formula	space group	method	VBM shift per unit temperature at room temperature excluding lattice expansion [meV/K]	zero-point shift ΔE_VBM without lattice expansion [meV]	VBM renormalization at room temperature without thermal expansion [meV]
MgZn2S3	Cmc21	r²SCAN	0.26	77	128